DFT results

Cs2TiI6 (Fm-3m) by r2SCAN+rVV10 → cell volume V 1490 Å³, number of formula units Z 4
P4 Si1 Tl2 Zn1 (I-42m, tetragonal) by rev-vdW-DF2 → cell volume V 370.7 Å³, number of atoms in the cell 16